DFT results

CuGe2 [Fm-3m] by G0W0 from r2SCAN → hot-electron lifetime at 2 eV (G0W0) 12.4 fs, electron λ_inel (2 eV, G₀W₀) 18.0 nm, electron λ_inel (5 eV, G₀W₀) 4.3 nm, hot-hole lifetime at 2 eV (G0W0) 11.3 fs, hole IMFP at 2 eV (G0W0) 10.7 nm
HfTi3N4 [Pm-3m] by G0W0 from r2SCAN → hot-electron lifetime at 2 eV (G0W0) 2.4 fs, electron λ_inel (2 eV, G₀W₀) 0.5 nm, electron λ_inel (5 eV, G₀W₀) 0.3 nm, hot-hole lifetime at 2 eV (G0W0) 3.9 fs, hole IMFP at 2 eV (G0W0) 3.0 nm